At the r²SCAN+rVV10 level, Cs3Pb2US6 (space group C2/m) shows an electron density of states mass of 2.7 m_e, an effective density of conduction states at 300 K of 1.1e+20 per cm³, a distance to the next conduction band of its spin of 0.01 eV, a distance to the conduction bottom of the other spin of 0.27 eV, a hole density of states mass of 21 m_e and an effective density of valence states at 300 K of 2.5e+21 per cm³.